Simulation summary

HSE06 predicts that LiBa2PuO6 (Fm-3m) has a computed least direct gap of 3.30 eV.
r2SCAN gives FeNiGe (P21/m) a plasma frequency of 4.59 eV, a rms Fermi velocity of 4.96 ×10⁵ m/s, a resistivity times mean free path of 13.4 ×10⁻¹⁶ Ω m², a lowest plasma frequency of 3.71 eV, a highest plasma frequency of 5.57 eV and a resistivity times mean free path along best axis of 9.41 ×10⁻¹⁶ Ω m².